{"formula": "CaTe₃", "sg": "#11", "xc": "optB86b-vdW", "heat of formation [eV atom⁻¹]": -0.73}
{"formula": "Li6SrON2", "sg": "R-3m", "xc": "r²SCAN", "D_calc [g/cm3]": 2.81, "energy relative to the most stable decomposition products [meV per atom]": 46, "cohesive energy Ec [eV atom⁻¹]": 3.29}